DFT results

Crystal  Symmetry  Case  Theory  Result
Ba3Sr3As4P2  P-62m  at 300 K  r²SCAN+rVV10  100 × F_cubic/F_harmonic at classical thermal displacements 21; percent 4-phonon contribution to τ⁻¹ of heat-carrying phonons 6; percentage of lattice thermal conductivity from wave-like tunnelling 5
scandium tantalum phosphide (ScTaP)  No. 62  T/K = 600  r²SCAN  100 × F_cubic/F_harmonic at classical thermal displacements 17; percent 4-phonon contribution to τ⁻¹ of heat-carrying phonons 4; percentage of lattice thermal conductivity from wave-like tunnelling 2
MgSnTeO6  No. 163  T/K = 300  r²SCAN  100 × F_cubic/F_harmonic at classical thermal displacements 13; percent 4-phonon contribution to τ⁻¹ of heat-carrying phonons 2; percentage of lattice thermal conductivity from wave-like tunnelling 2
CaMnP2O7  No. 2  T/K = 600  r²SCAN+U  100 × F_cubic/F_harmonic at classical thermal displacements 18; percent 4-phonon contribution to τ⁻¹ of heat-carrying phonons 23; percentage of lattice thermal conductivity from wave-like tunnelling 45
gadolinium aluminum oxide (GdAlO3)  No. 167  T/K = 600  r²SCAN  100 × F_cubic/F_harmonic at classical thermal displacements 17; percent 4-phonon contribution to τ⁻¹ of heat-carrying phonons 25; percentage of lattice thermal conductivity from wave-like tunnelling 23
rhodium niobium oxide (RhNbO4)  No. 109  T/K = 300  r²SCAN  100 × F_cubic/F_harmonic at classical thermal displacements 14; percent 4-phonon contribution to τ⁻¹ of heat-carrying phonons 7; percentage of lattice thermal conductivity from wave-like tunnelling 5
MgCdSeS  No. 156  T/K = 300  r²SCAN+rVV10  100 × F_cubic/F_harmonic at classical thermal displacements 23; percent 4-phonon contribution to τ⁻¹ of heat-carrying phonons 21; percentage of lattice thermal conductivity from wave-like tunnelling 1
RbGeIO6  No. 149  T/K = 600  r²SCAN  100 × F_cubic/F_harmonic at classical thermal displacements 18; percent 4-phonon contribution to τ⁻¹ of heat-carrying phonons 19; percentage of lattice thermal conductivity from wave-like tunnelling 9
strontium magnesium sulfide (SrMg2S3)  No. 164  T/K = 600  r²SCAN  100 × F_cubic/F_harmonic at classical thermal displacements 26; percent 4-phonon contribution to τ⁻¹ of heat-carrying phonons 19; percentage of lattice thermal conductivity from wave-like tunnelling 18
indium sulfide (InS)  No. 58  T/K = 300  r²SCAN  100 × F_cubic/F_harmonic at classical thermal displacements 18; percent 4-phonon contribution to τ⁻¹ of heat-carrying phonons 6; percentage of lattice thermal conductivity from wave-like tunnelling 1
Cu2ZnSnS4  I-42m  at 300 K  r²SCAN  100 × F_cubic/F_harmonic at classical thermal displacements 21; percent 4-phonon contribution to τ⁻¹ of heat-carrying phonons 19; percentage of lattice thermal conductivity from wave-like tunnelling 2
CaSb2Te4  No. 166  T/K = 300  r²SCAN+rVV10  100 × F_cubic/F_harmonic at classical thermal displacements 22; percent 4-phonon contribution to τ⁻¹ of heat-carrying phonons 10; percentage of lattice thermal conductivity from wave-like tunnelling 6
iron zirconium telluride (FeZrTe)  No. 216  T/K = 300  r²SCAN  100 × F_cubic/F_harmonic at classical thermal displacements 12; percent 4-phonon contribution to τ⁻¹ of heat-carrying phonons 4; percentage of lattice thermal conductivity from wave-like tunnelling 1
MgBeSi2P4  No. 82  T/K = 600  r²SCAN  100 × F_cubic/F_harmonic at classical thermal displacements 22; percent 4-phonon contribution to τ⁻¹ of heat-carrying phonons 12; percentage of lattice thermal conductivity from wave-like tunnelling 1
Y3BiO7  P-1  at 600 K  r²SCAN  100 × F_cubic/F_harmonic at classical thermal displacements 21; percent 4-phonon contribution to τ⁻¹ of heat-carrying phonons 19; percentage of lattice thermal conductivity from wave-like tunnelling 37
Ba2SeS  No. 166  T/K = 600  r²SCAN+rVV10  100 × F_cubic/F_harmonic at classical thermal displacements 27; percent 4-phonon contribution to τ⁻¹ of heat-carrying phonons 16; percentage of lattice thermal conductivity from wave-like tunnelling 5
La2RhCuAs2O2  No. 115  T/K = 300  r²SCAN  100 × F_cubic/F_harmonic at classical thermal displacements 20; percent 4-phonon contribution to τ⁻¹ of heat-carrying phonons 19; percentage of lattice thermal conductivity from wave-like tunnelling 6
CaCrB3O7  No. 67  T/K = 300  r²SCAN+U  100 × F_cubic/F_harmonic at classical thermal displacements 11; percent 4-phonon contribution to τ⁻¹ of heat-carrying phonons 11; percentage of lattice thermal conductivity from wave-like tunnelling 6
Y3VO5(OH)3  P21/m  at 300 K  r²SCAN+U  100 × F_cubic/F_harmonic at classical thermal displacements 17
ZnBeSe2  P3m1  at 600 K  r²SCAN  100 × F_cubic/F_harmonic at classical thermal displacements 26; percent 4-phonon contribution to τ⁻¹ of heat-carrying phonons 18; percentage of lattice thermal conductivity from wave-like tunnelling 1
LiVP2O7  P21  at 300 K  r²SCAN+U  100 × F_cubic/F_harmonic at classical thermal displacements 13; percent 4-phonon contribution to τ⁻¹ of heat-carrying phonons 14; percentage of lattice thermal conductivity from wave-like tunnelling 6
gallium tantalum oxide (GaTaO4)  No. 65  T/K = 600  r²SCAN  100 × F_cubic/F_harmonic at classical thermal displacements 19; percent 4-phonon contribution to τ⁻¹ of heat-carrying phonons 15; percentage of lattice thermal conductivity from wave-like tunnelling 9
Sc2CrTeO8  No. 65  T/K = 600  r²SCAN  100 × F_cubic/F_harmonic at classical thermal displacements 20; percent 4-phonon contribution to τ⁻¹ of heat-carrying phonons 7; percentage of lattice thermal conductivity from wave-like tunnelling 9
strontium calcium germanide (SrCaGe)  No. 62  T/K = 600  r²SCAN  100 × F_cubic/F_harmonic at classical thermal displacements 25; percent 4-phonon contribution to τ⁻¹ of heat-carrying phonons 18; percentage of lattice thermal conductivity from wave-like tunnelling 19
Ba2YbSbO6  Fm-3m  at 300 K  r²SCAN  100 × F_cubic/F_harmonic at classical thermal displacements 14; percent 4-phonon contribution to τ⁻¹ of heat-carrying phonons 18; percentage of lattice thermal conductivity from wave-like tunnelling 5
O3-NaCoO2  -  T/K = 600  r²SCAN+U  100 × F_cubic/F_harmonic at classical thermal displacements 20; percent 4-phonon contribution to τ⁻¹ of heat-carrying phonons 16; percentage of lattice thermal conductivity from wave-like tunnelling 2
BSeF  No. 156  T/K = 600  r²SCAN+rVV10  100 × F_cubic/F_harmonic at classical thermal displacements 21; percent 4-phonon contribution to τ⁻¹ of heat-carrying phonons 44; percentage of lattice thermal conductivity from wave-like tunnelling 3
MgCuAs  P4/nmm  at 300 K  r²SCAN  100 × F_cubic/F_harmonic at classical thermal displacements 24; percent 4-phonon contribution to τ⁻¹ of heat-carrying phonons 20; percentage of lattice thermal conductivity from wave-like tunnelling 12
banalsite (Na2BaAl4Si4O16)  No. 45  T/K = 300  r²SCAN  100 × F_cubic/F_harmonic at classical thermal displacements 14; percent 4-phonon contribution to τ⁻¹ of heat-carrying phonons 15; percentage of lattice thermal conductivity from wave-like tunnelling 32
yttrium tantalum oxide (Y3TaO7)  No. 2  T/K = 300  r²SCAN  100 × F_cubic/F_harmonic at classical thermal displacements 14; percent 4-phonon contribution to τ⁻¹ of heat-carrying phonons 15; percentage of lattice thermal conductivity from wave-like tunnelling 23
zinc beryllium sulfide (ZnBeS2)  No. 160  T/K = 300  r²SCAN  100 × F_cubic/F_harmonic at classical thermal displacements 17; percent 4-phonon contribution to τ⁻¹ of heat-carrying phonons 7; percentage of lattice thermal conductivity from wave-like tunnelling 0.00
Ba2Y3Si2O8F5  No. 32  T/K = 300  r²SCAN  100 × F_cubic/F_harmonic at classical thermal displacements 15; percent 4-phonon contribution to τ⁻¹ of heat-carrying phonons 11; percentage of lattice thermal conductivity from wave-like tunnelling 32